According to r²SCAN+rVV10, a hexagonal ZrB2(0001)/monoclinic V2O5(001) stack has a shortest distance across the interface of 2.05 Å and an interface dipole of -2.41 eV. At the r²SCAN+rVV10 level, P-62m TaN(10-11) on Cmcm Ca3VN3(100), fit 2 shows a shortest distance across the interface of 2.00 Å and an interface dipole of 2.05 eV. According to r²SCAN+rVV10, P63/mmc AuSn(0001) on R-3 BiI3(0001) has a shortest distance across the interface of 2.76 Å. According to r²SCAN+rVV10, a cubic LaPd3(110)/tetragonal CuInSe2(110) stack has a shortest distance across the interface of 2.46 Å and an interface dipole of -0.597 eV.